crystal  space group  functional  E_f [eV per atom]
cubic O6Sr2TaZr  Fm-3m, No. 225  HSE06  -3.13
tetragonal Ga9PdSc2  P4/mmm, No. 123  r2SCAN  -0.38